Crystal	Space group	Functional	Remark	Energy of mixing from WAlO4 and WAlS4 in the Cmmm structure [meV/atom]
W₂Al₂S₅O₃	Imm2	AM05	doubtful: the cell and its end members may not have kept one structure	67.95